First-principles data

Formula & Space group & Theory & Result \\
\hline
GaZnAgTe$_3$ & P1, triclinic & r2SCAN & volume of the unit cell (Z = 1) 180.1 Å³; volume per atom 30.01 Å³ \\
NbTaLi$_2$O$_6$ & C2/m, monoclinic & MACE-MPA-0 (machine-learned potential) & volume of the unit cell (40 atoms) 504.2 Å³; volume per atom 12.60 Å³ \\
ScLa$_3$N$_2$O$_3$ & Cm, monoclinic & HSE06 & volume of the unit cell 317.4 Å³; number of atoms in the cell 18; volume per atom 17.63 Å³ \\
AlSrBr$_6$ & Fm-3m, cubic & AM05 & volume of the unit cell (Z = 4) 1296 Å³ \\
TaHf$_5$N$_6$ & P2/m, monoclinic & r2SCAN & volume of the unit cell 136.1 Å³; number of atoms in the cell 12 \\
Tl2CdSnTe4 & I-42m & HSEsol & volume of the unit cell 509.1 Å³; number of atoms in the cell 16; volume per atom 31.82 Å³ \\
VOHBr & I4$_1$md, tetragonal & r²SCAN+U & volume of the unit cell 491.8 Å³; number of formula units Z 8 \\
MoZr$_2$CuN$_4$ & P2$_1$/m, monoclinic & r2SCAN & volume of the unit cell 976.8 Å³; number of formula units Z 10; volume per atom 12.21 Å³ \\
InNaClI & P4/mmm, tetragonal & PBEsol & volume of the unit cell (4 atoms) 131.8 Å³ \\
Sn$_3$Cu$_3$S$_8$ & R-3m, rhombohedral & r2SCAN & volume of the unit cell (hexagonal axes) 830.3 Å³; number of atoms in the cell 42 \\
Ta5B2C4 & P63/mmc & r2SCAN & volume of the unit cell (22 atoms) 232.3 Å³ \\
Ir$_5$Fe & Cmmm, orthorhombic & r2SCAN & volume of the unit cell 167.0 Å³; number of formula units Z 2 \\
AuYSrS$_3$ & Cmcm, orthorhombic & r2SCAN & volume of the unit cell 549.2 Å³; number of formula units Z 4 \\
In$_2$Tl$_2$Se$_3$ & P-62m, hexagonal & HSE06+D3 & volume of the unit cell 413.4 Å³; number of formula units Z 2 \\
RhKF$_6$ & R-3m, rhombohedral & PBEsol & volume of the unit cell (hexagonal axes) 360.5 Å³; number of atoms in the cell 24 \\
AgTe$_3$ & Im-3m, cubic & PBE & volume of the unit cell 231.7 Å³; number of formula units Z 2 \\